With r2SCAN, we obtain for Rb2Pu3O8(TeO3)2 (space group P-1) a unit cell volume (21 atoms) of 375.9 Å³ and a volume per atom of 17.90 Å³. Calculations on CoPt7 (space group I4/mmm) with SOGGA yield a cell volume V of 229.9 Å³ and a number of atoms in the cell of 16. Calculations on Rh3Co4Ti (space group Pmm2) with PBEsol yield a conventional cell volume (8 atoms) of 96.64 Å³ and a volume per atom of 12.08 Å³. Calculations on clinoenstatite (magnesium metasilicate) with r2SCAN yield a unit cell volume (Z = 8) of 415.2 Å³.